Calculations on CsCl-type TiCo (+2.25% shear strain between [001] and [110]) with PET-OMat-S (machine-learned potential) yield an E_strain of 1.402 meV/atom and a shear stress σ_s of 1.496 GPa.
Calculations on CaLa3Co8P8 [P4/mmm] with DFT (r2SCAN) yield a principal EFG component V_zz at the Ca site of -0.77 ×10²¹ V/m², a calcium electric field gradient (EFG) asymmetry parameter of 0.00, a magnitude of the Ca quadrupole coupling constant of 0.763 MHz and a highest Ca NQR frequency of 0.163 MHz.
Calculations on Rb2K2HgAs2 [R-3m] with r2SCAN+rVV10 yield an electron eff. mass (ab plane) of 0.32 mₑ and an effective electron mass in the c direction of 0.22 mₑ.
With DFT (r2SCAN), we obtain for Nb3Au2 [I4/mmm] a thermal pressure coefficient along the a axis at 300 K of 4.5 MPa/K, a ∂P_b/∂T at constant strain at 300 K of 4.5 MPa/K and a thermal pressure coefficient along the c axis at 300 K of 5.4 MPa/K.
Calculations on Hf on Al's site next to N on O's site in α-Al2O3 [R-3c] with DFT (r2SCAN) yield a (2+/+) charge transition level above the VBM of 0.10 eV, a (+/0) charge transition level above the VBM of 1.41 eV, a (0/-) charge transition level above the VBM of 6.72 eV and a (-/2-) charge transition level above the VBM of 7.02 eV.
Calculations on Ca6Se5S (010) [C2/m] (outermost layer Ca2Se2, subsurface Ca2SeS, from the bulk band edges) with hybrid DFT (HSE06) yield a surface electron affinity (EA) of 2.5 eV.
With DFT-PBEsol, we obtain for AgBSe2 [Cc] a theoretical band gap of 1.0 eV.
With r2SCAN+rVV10, we obtain for Cmcm ZrSi2(010) on P63mc GaN(10-10) a minimum interfacial distance of 1.82 Å and an interface dipole potential of 1.37 eV.